cubic Fe3Zn (Fm-3m, no. 225), double counting: fixed, bands: pbesol, kelvin: 600 / PBEsol+DMFT at 600 K with a fixed double counting / magnetic ions' share of the states at the poorer edge of the gap by DMFT, taken as 0 if there is no gap or a wide band sets it: 0.00 %
orthorhombic BaAuSn (Imm2, no. 44) / the Boltzmann equation for a metal (r2SCAN, scaled by Ziman's formula, with PBEsol's spin-orbit correction) / phonon-limited resistivity at 77 K by Ziman's formula in r2SCAN, with any correction for spin-orbit coupling: 13.08 μΩ cm
MnGa2Se4 (I-42m) / r2SCAN and PBEsol+U / strongest infrared line: 216 cm-1 / strongest infrared line's intensity: 673 km/mol / total infrared intensity: 1359 km/mol / highest polar longitudinal frequency: 289 cm-1
HfTe2(0001) on top of monoclinic Al2O3(100) / r2SCAN+rVV10 / shortest distance across: 3.31 Å / interface dipole: -0.06 eV
rhombohedral KZn2BO3Cl2 (R32, no. 155) / HSE06+BSE / binding energy of the lowest direct exciton: 1.101 eV / energy of the lowest bright exciton: 4.843 eV / refractive index at 589 nm with excitons: 1.674
hexagonal Ti4C2BiS (P-6m2, no. 187) / r²SCAN / mean Bader charge (Ti): 1.57 e / mean Bader charge (C): -2.09 e / mean Bader charge (Bi): -0.78 e / mean Bader charge (S): -1.30 e
monoclinic MnPd3In (C2/c, no. 15) / r²SCAN / net moment: 0.00 μB per atom
Cs3GeSe3 (C2/c) / HSE / calculated band gap: 2.56 eV
cassiterite (SnO2), Al dopant on a Sn site / HSE / net spin moment (charge +1): 2 μB / net spin moment (charge 0): 1 μB / net spin moment (charge -1): 0 μB
Cs2NbO4H (Cmc21) / r²SCAN / mean electron mass: 0.58 electron masses
Ba2ZnN2(101) on top of GaAs(111)A, coincidence cell 4 / r2SCAN+rVV10 / work of separation: 1.32 J/m² / shortest distance across: 1.96 Å / interface dipole: -3.68 eV
monoclinic CaGa3Ge (Cm, no. 8) / r²SCAN / mean Bader charge (Ca): 1.39 e / mean Bader charge (Ga): -0.19 e / mean Bader charge (Ge): -0.81 e
tetragonal Fe7Ga (I4/mmm, no. 139) / GGA-PBEsol (remark: without LO-TO splitting) / top optical phonon: 301 cm⁻¹
CaBi (P4/mmm) / r2SCAN+rVV10 / volume: 30.2 Å³ per atom
tetragonal Sr2Zn3As2O2 (I4/mmm, no. 139) / r²SCAN / electron mass (in the ab plane): 0.17 m_e / electron mass (along c): 1.7 m_e
tetragonal MgTi2 (I4/mmm, no. 139) / r²SCAN / plasma frequency: 2.80 eV / rms Fermi velocity: 3.26 ×10⁵ m/s / resistivity times mean free path: 26.2 ×10⁻¹⁶ Ω m² / lowest plasma frequency: 2.09 eV / highest plasma frequency: 3.10 eV / resistivity times mean free path along best axis: 20.2 ×10⁻¹⁶ Ω m²
hexagonal MgAg3Zn3 (P6_3/m, no. 176) / r²SCAN / shear modulus: 25.5 GPa / Young's modulus: 70.1 GPa / Poisson ratio: 0.37 / density: 8.09 g/cm³ / hydrostatic bulk modulus: 92.2 GPa / universal anisotropy index: 0.37
cubic ZrRhBi (F-43m, no. 216), (111) facet, Bi termination above Rh, from the bulk band edges / HSE / surface electron affinity: 3.35 eV
P63/mmc V2AlC(0001) on Fm-3m Cu(111) / r2SCAN+rVV10 / work of separation: 4.24 J/m² / shortest distance across: 2.43 Å / contact potential: -0.0599 eV
tetragonal AgBS2O8 (P4/ncc, no. 130) / r²SCAN / static permittivity: 9.6
cubic AgV4Te8 (F-43m, no. 216) / r2SCAN+rVV10 / electrons per atom (filled shells, Te 5p): 4.4 / band centre from the Fermi level (filled shells, Te 5p): -2.78 eV
monoclinic Sn3Br5F (C2/m, no. 12) / r2SCAN+rVV10 / field gradient Vzz (F): -5.64 ×10²¹ V/m² / field gradient's asymmetry (F): 0.23
orthorhombic Bi2TiO5 (Pnma, no. 62), p-type conduction / r2SCAN+SOC / Seebeck coefficient at 900 K (doping 1e+18 per cm³): 781 μV/K / Seebeck coefficient at 900 K (doping 1e+19 per cm³): 583 μV/K / Seebeck coefficient at 900 K (doping 1e+20 per cm³): 385 μV/K / Seebeck coefficient at 900 K (doping 1e+21 per cm³): 194 μV/K
orthorhombic Sc4CoRh3 (Pmmm, no. 47) / r²SCAN / energy of formation: -0.88 eV per atom